First-principles data

Within r²SCAN+rVV10 with HSE06 band edges, a Ge antisite on the S site (GeS) in GeS [#11] (remark: further charges may be stable; The perfect crystal gains by a distortion that a defect or a carrier set off in another calculation, so it is probably unstable at 0 K, and these numbers are for the undistorted form) is found to have a zero phonon line (hole capture at charge -2) of 0.25 eV, a relaxation energy (hole capture at charge -2) of 0.20 eV, a mean phonon energy (hole capture at charge -2) of 20 meV, a lower bound on the Huang Rhys factor (hole capture at charge -2) of 9.9 and a classical barrier to nonradiative capture (hole capture at charge -2) of 0.00 eV.
A F-for-Se substitution (FSe) in ordered Cd0.25Zn0.75Se [#115] (2g (0, 0.5, 0.14)) was studied in r²SCAN+rVV10 with HSE06 band edges (remark: further charges may be stable), where its zero phonon line (hole capture at charge -1) equals 1.27 eV, its relaxation energy (hole capture at charge -1) equals 0.47 eV, its mean phonon energy (hole capture at charge -1) equals 20 meV, its lower bound on the Huang Rhys factor (hole capture at charge -1) equals 23.7, its classical barrier to nonradiative capture (hole capture at charge -1) equals 0.35 eV and its emission peak if radiative (hole capture at charge -1) equals 0.80 eV.
Sb on Al's site in GaAl2Sb3 [Cc] (site 4a at 0.0 0.42 1.0) was studied in r²SCAN+rVV10 with HSE06 band edges, where its zero phonon line (hole capture at charge 0) equals 0.83 eV, its relaxation energy (hole capture at charge 0) equals 0.09 eV, its emission peak if radiative (hole capture at charge 0) equals 0.74 eV and its emission width at 300 K (hole capture at charge 0) equals 0.16 eV.
Within r²SCAN with HSE06 band edges, a Sc interstitial (Sc_i) in Sc4In2O9 [#165] (remark: further charges may be stable) is found to have a zero phonon line (hole capture at charge +2) of 3.79 eV, a relaxation energy (hole capture at charge +2) of 0.84 eV, a mean phonon energy (hole capture at charge +2) of 69 meV, a lower bound on the Huang Rhys factor (hole capture at charge +2) of 12.1, a classical barrier to nonradiative capture (hole capture at charge +2) of 2.59 eV and an emission peak if radiative (hole capture at charge +2) of 2.95 eV.
Within r²SCAN with HSE06 band edges, a K-for-Ba substitution (KBa) in Ba3Nb2O2(PO4)4 [#2] (Wyckoff position 2i (0.51, 0.77, 0.41)) (remark: further charges may be stable) is found to have a zero phonon line (electron capture at charge 0) of 3.32 eV, a relaxation energy (electron capture at charge 0) of 1.49 eV, a mean phonon energy (electron capture at charge 0) of 71 meV, a classical barrier to nonradiative capture (electron capture at charge 0) of 0.56 eV, an emission peak if radiative (electron capture at charge 0) of 1.83 eV and an emission width at 300 K (electron capture at charge 0) of 0.82 eV.
Within r²SCAN with HSE06 band edges, a vacant S site (VS) in Bi2In4S9 [#165] (12g (0.03, 0.38, 0.92)) is found to have a zero phonon line (hole capture at charge -2) of 1.19 eV, a relaxation energy (hole capture at charge -2) of 0.53 eV, a mean phonon energy (hole capture at charge -2) of 22 meV, a classical barrier to nonradiative capture (hole capture at charge -2) of 0.20 eV, an emission peak if radiative (hole capture at charge -2) of 0.66 eV and an emission width at 300 K (hole capture at charge -2) of 0.40 eV.
An Al-for-Ti substitution (AlTi) in Ca2TiO4 [#62] was studied in r²SCAN with HSE06 band edges (remark: further charges may be stable), where its zero phonon line (electron capture at charge 0) equals 3.87 eV, its relaxation energy (electron capture at charge 0) equals 1.20 eV, its mean phonon energy (electron capture at charge 0) equals 59 meV, its lower bound on the Huang Rhys factor (electron capture at charge 0) equals 20.5, its classical barrier to nonradiative capture (electron capture at charge 0) equals 1.48 eV and its emission peak if radiative (electron capture at charge 0) equals 2.67 eV.
A N-for-Ge substitution (NGe) in ordered Sr0.5Ca1.5Ge [#26] (Wyckoff 2b, (x, y, z) = (0.5, 0.15, 0.28)) was studied in r²SCAN with HSE06 band edges, where its zero phonon line (hole capture at charge 0) equals 0.46 eV, its relaxation energy (hole capture at charge 0) equals 0.27 eV, its mean phonon energy (hole capture at charge 0) equals 28 meV, its lower bound on the Huang Rhys factor (hole capture at charge 0) equals 9.4 and its classical barrier to nonradiative capture (hole capture at charge 0) equals 0.04 eV.
A La interstitial (La_i) in La2Zr2O7 [#12] was studied in r²SCAN with HSE06 band edges (remark: further charges may be stable), where its zero phonon line (hole capture at charge +2) equals 3.85 eV, its relaxation energy (hole capture at charge +2) equals 0.74 eV, its mean phonon energy (hole capture at charge +2) equals 61 meV, its lower bound on the Huang Rhys factor (hole capture at charge +2) equals 12.2, its classical barrier to nonradiative capture (hole capture at charge +2) equals 3.27 eV and its emission peak if radiative (hole capture at charge +2) equals 3.11 eV.
W on In's site in In6WO12 [R-3] was studied in r²SCAN with HSE06 band edges (remark: further charges may be stable), where its zero phonon line (hole capture at charge +2) equals 2.88 eV, its relaxation energy (hole capture at charge +2) equals 0.92 eV, its mean phonon energy (hole capture at charge +2) equals 65 meV, its emission peak if radiative (hole capture at charge +2) equals 1.96 eV and its emission width at 300 K (hole capture at charge +2) equals 0.62 eV.
Within r²SCAN with HSE06 band edges, a Li-for-Ca substitution (LiCa) in two-layer pseudowollastonite (CaSiO3) (frac. coords [0.09, 0.24, 0.5], Wyckoff symbol 8f) (remark: further charges may be stable) is found to have a zero phonon line (electron capture at charge 0) of 4.69 eV, a relaxation energy (electron capture at charge 0) of 1.65 eV, a mean phonon energy (electron capture at charge 0) of 72 meV, a classical barrier to nonradiative capture (electron capture at charge 0) of 1.40 eV, an emission peak if radiative (electron capture at charge 0) of 3.04 eV and an emission width at 300 K (electron capture at charge 0) of 0.86 eV.